Computed values

| Compound | Symmetry | System | Theory | Remark | Mean phonon thermal conductivity κph at 300 K calculated using r2SCAN with a Hubbard U correction [W/(m·K)] | Lowest directional κL at 300 K (r2SCAN+U, phonon BTE) [W/(m·K)] | Ratio of κph along the most conductive direction to that along the least conductive (300 K, Boltzmann equation, r²SCAN+U) |
|---|---|---|---|---|---|---|---|
| NiSi(BO3)2 | R-3, no. 148 | temperature: 300 | Boltzmann equation in r2SCAN+U | without scattering by spins | 22.9 | 18.58 | 1.35 |
| FeGaF6 | R-3 | temperature: 300 | Boltzmann equation in r2SCAN+U | without scattering by spins | 8.90 | 7.66 | 1.48 |